Computed values

crystal & symmetry & system & theory & remark & result \\
\hline
Na₂Mg₂RuH₈ & Pbam, no. 55 & hole carriers & r2SCAN + spin-orbit coupling & The holes are so heavy that they may hop rather than move in bands, which the calculation assumes & Seebeck coefficient at 300 K and a carrier concentration of 1e+18 cm⁻³ 689 uV/K; Seebeck coefficient at 300 K and a carrier concentration of 1e+19 cm⁻³ 491 uV/K; Seebeck coefficient at 300 K and a carrier concentration of 1e+20 cm⁻³ 294 uV/K; Seebeck coefficient at 300 K and a carrier concentration of 1e+21 cm⁻³ 107 uV/K \\
germanium monosulfide (100)/hafnium disulfide (0001) heterostructure & - & - & r2SCAN+rVV10 with HSE06 band edges & - & valence band offset E_v(GeS) − E_v(HfS₂) 1.43 eV; conduction band offset E_c(GeS) − E_c(HfS₂) 1.27 eV \\